Computed values

We ran DFT (LDA) on GeSiN<sub>2</sub>O (space group Cm, monoclinic) (remark: doubtful: it includes the strain energy of another functional's geometry) and found that its formation enthalpy is -1.31 eV atom⁻¹. We ran r2SCAN+U+rVV10 on MnFr<sub>2</sub>Br<sub>4</sub> (space group P2<sub>1</sub>/m, monoclinic) and found that its formation enthalpy is -1.70 eV atom⁻¹. We ran r2SCAN+U+rVV10 on SnHfCoO<sub>6</sub> (space group P4<sub>2</sub>nm, tetragonal) and found that its formation enthalpy is -2.13 eV atom⁻¹. We ran DFT (r2SCAN) on Ba5Nb5O14 (space group P2/m) and found that its formation enthalpy is -2.98 eV atom⁻¹. When LiK<sub>5</sub>O<sub>2</sub>Po (space group P4/mmm, tetragonal) is calculated with DFT (PBEsol), the formation enthalpy is -1.12 eV atom⁻¹. We ran DFT (r2SCAN) on Ti<sub>5</sub>Ge<sub>3</sub>O (space group P6<sub>3</sub>/mcm, hexagonal) and found that its formation enthalpy is -1.27 eV atom⁻¹. When WNb<sub>2</sub>Ta<sub>3</sub>C<sub>6</sub> (space group P3m1, trigonal) is calculated with DFT (LDA) (remark: doubtful: it includes the strain energy of another functional's geometry), the formation enthalpy is -0.53 eV atom⁻¹. When Cu<sub>9</sub>Ag (space group P4/mmm, tetragonal) is calculated with DFT (LDA) (remark: doubtful: it includes the strain energy of another functional's geometry), the formation enthalpy is 0.07 eV atom⁻¹. We ran DFT (LDA) on Al<sub>2</sub>Ga<sub>2</sub>N<sub>3</sub>As (space group Pmm2, orthorhombic) (remark: doubtful: it includes the strain energy of another functional's geometry) and found that its formation enthalpy is -0.79 eV atom⁻¹. When CuAuPS<sub>4</sub> (space group I-4, tetragonal) is calculated with mBEEF (remark: doubtful: it includes the strain energy of another functional's geometry), the formation enthalpy is -0.16 eV atom⁻¹. When Pt<sub>5</sub>Ru (space group P4/mmm, tetragonal) is calculated with r2SCAN+D3(BJ), the formation enthalpy is -0.01 eV atom⁻¹. We ran SevenNet-0 (machine-learned potential) on RhAuZr (space group I4mm, tetragonal) and found that its formation enthalpy is -0.67 eV atom⁻¹.